DFT results

* andalusite-type Al$_2$GeO$_5$: derived from HSE06, and from the study of self-trapping (r²SCAN, with the carrier's self-interaction removed), with any spin-orbit correction calculated electron polaron level relative to the valence band maximum, with any spin-orbit correction to E$_g$ 2.91 eV